r²SCAN+rVV10 gives Cd1 Te2 Zn1 [P-4m2] a highest mode slope of 5.2 cm-1/GPa, a highest mode Gruneisen parameter of 1.42, a least Gruneisen parameter of modes from 50 cm-1 of 1.4 and a bulk modulus of 47 GPa.
r²SCAN gives Fe1 Zr2 [I4/mcm] a highest mode slope of 2.7 cm-1/GPa, a highest mode Gruneisen parameter of 1.32, a least Gruneisen parameter of modes from 50 cm-1 of 0.4 and a bulk modulus of 101 GPa.
r²SCAN gives Ag2 La1 [Imma] a highest mode slope of 2.9 cm-1/GPa, a highest mode Gruneisen parameter of 1.10, a least Gruneisen parameter of modes from 50 cm-1 of 0.1 and a bulk modulus of 57 GPa.
r²SCAN predicts that Ge6 Hf1 Mn6 [P6/mmm] has a highest mode slope of 4.9 cm-1/GPa, a highest mode Gruneisen parameter of 1.97, a least Gruneisen parameter of modes from 50 cm-1 of 0.89 and a bulk modulus of 146 GPa.